* InGaAl2N4 (space group P-42m): r2SCAN unit-cell volume 94.74 Å³, number of formula units Z 1